First-principles data

| formula | symmetry | theory | result |
|---|---|---|---|
| tetragonal Ni-Rh-Pd-Sn compound NiRhPdSn | I-4m2, no. 119 | r²SCAN | modulus of the Ni atomic spin moment with SO coupling 0.77 μB; modulus of the Rh atomic spin moment with SO coupling 0.18 μB |
| monoclinic lithium manganese hafnium selenide (Li2MnHf2Se6) | C2/m, no. 12 | r²SCAN | modulus of the Mn atomic spin moment with SO coupling 4.40 μB |
| rhombohedral Pu3PO3 | R-3, no. 148 | r²SCAN | modulus of the Pu atomic spin moment with SO coupling 4.08 μB; modulus of the P atomic spin moment with SO coupling 0.15 μB; net spin magnetic moment including spin–orbit interaction 14.55 μB per formula unit |
| tetragonal Y-Sc-Sn compound YSc2Sn | P4/mmm, no. 123 | r²SCAN | modulus of the Y atomic spin moment with SO coupling 0.43 μB; modulus of the Sc atomic spin moment with SO coupling 0.71 μB; net spin magnetic moment including spin–orbit interaction 2.61 μB per formula unit |